Computed values

SevenNet-l3i5 (machine-learned potential) gives Mg3ZnO4 in #123 a volume of the unit cell of 78.34 Å³ and a number of formula units Z of 1.
r2SCAN predicts that Cs2WBr6 in #225 (remark: doubtful: a missing or small moment may come from starting with too little spin, or none) has a volume of the unit cell (36 atoms) of 1248 Å³ and a volume per atom of 34.68 Å³.
SevenNet-l3i5+D3(BJ) (machine-learned potential) predicts that Hf2TiS6 in #12 has a volume of the unit cell of 368.4 Å³ and a number of atoms in the cell of 18.
r2SCAN gives Mg3Pd6Cu in #11 a volume of the unit cell (20 atoms) of 299.6 Å³ and a volume per atom of 14.98 Å³.
rSCAN predicts that ZrVSb in #139 has a volume of the unit cell of 233.8 Å³ and a number of atoms in the cell of 12.
r2SCAN predicts that LiYb3Cd2 in #164 has a volume of the unit cell (6 atoms) of 159.3 Å³.
r2SCAN gives Sc4MgRu5 in #123 a volume of the unit cell (10 atoms) of 160.3 Å³.
PET-MAD-S 1.6 (machine-learned potential) gives greenockite (CdS) a volume of the unit cell (4 atoms) of 101.4 Å³.